{"compound": "NiBBi", "space_group": "C2/c, no. 15", "method": "r²SCAN+rVV10", "unit cell volume (Z = 48) [Å³]": 2307}
{"compound": "RhFeSb", "space_group": "F4̄3m, no. 216", "method": "GGA-PBE", "conventional cell volume (Z = 4) [Å³]": 222.8}
{"compound": "Cu₃V₂", "space_group": "I4/mmm, no. 139", "method": "MACE-MPA-0 (machine-learned potential)", "unit cell volume (Z = 2) [Å³]": 125.5}
{"compound": "In₂NaAsSe₂", "space_group": "I4̄m2, no. 119", "method": "r²SCAN+rVV10", "volume of the unit cell (Z = 2) [Å³]": 354.6, "volume per atom [Å³]": 29.55}
{"compound": "InAl₈", "space_group": "I4/mmm, no. 139", "method": "r²SCAN", "unit-cell volume (Z = 2) [Å³]": 305.5}
{"compound": "ZnCdMg₂Te₄", "space_group": "Cm, no. 8", "method": "GGA-PBEsol", "cell volume V [Å³]": 515.0, "number of formula units Z": 2}
{"compound": "CoB₂O₃F₂", "space_group": "Cm, no. 8", "method": "r²SCAN+U+rVV10", "unit cell volume (Z = 2) [Å³]": 154.4}
{"compound": "Al₃Zr₅", "space_group": "I4/mcm, no. 140", "method": "r²SCAN", "unit cell volume [Å³]": 663.4, "number of formula units Z": 4}
{"compound": "NiAs-type BiRh", "method": "SevenNet-l3i5 (machine-learned potential)", "unit cell volume (Z = 2) [Å³]": 86.77}
{"compound": "Au2InSn2Sb", "space_group": "P-4m2", "method": "r²SCAN", "unit cell volume (6 atoms) [Å³]": 151.8, "volume per atom [Å³]": 25.30}
{"compound": "lithium carbonate (Li₂CO₃)", "space_group": "C2/m, no. 12", "method": "GGA-PBE", "cell volume V (24 atoms) [Å³]": 226.3, "volume per atom [Å³]": 9.430}
{"compound": "TaNa₃SeS₃", "space_group": "Cm, no. 8", "method": "SevenNet-0 (machine-learned potential)", "unit cell volume (16 atoms) [Å³]": 476.8, "volume per atom [Å³]": 29.80}